Computed values

Within r2SCAN meta-GGA, YTi2TaO8 (C2/m) is found to have an electron mass (along b) of 0.82 m_e, an electron mass (along c) of 1.7 m_e and an electron mass (along a) of 7.7 m_e.
Within r2SCAN+rVV10, Ba5In4Sb6 (Pmmn) is found to have an electron mass (along c) of 0.33 m_e, an electron mass (along a) of 0.35 m_e and an electron mass (along b) of 1.0 m_e.
Na4ZnMnO6 (C2) was studied in r2SCAN+U, where its electron mass (at 4° from [101]) equals 4.5 m_e, its electron mass (along b) equals 4.9 m_e and its electron mass (at 7° from [10−1]) equals 16 m_e.
CsCr2ThO8 (P-1) was studied in r2SCAN+U, where its electron mass (along a) equals 1.6 m_e, its electron mass (at 19° from c) equals 4.8 m_e and its electron mass (at 9° from the normal to the ac plane) equals 12 m_e.